DFT results

chalcopyrite BeSiP2
functional: an optimally tuned hybrid (PBE-based)
calculated direct–fundamental bandgap difference (optimally tuned hybrid functional): 0.00 eV
optimally tuned short-range exact-exchange fraction: 23.6 %
spread of the Wannier function used for tuning: 2.95 Å²

NaCa3AlAs2Se2 (space group P2/m)
functional: an optimally tuned hybrid (PBE-based, with a spin-orbit correction)
calculated direct–fundamental bandgap difference (optimally tuned hybrid functional): 0.00 eV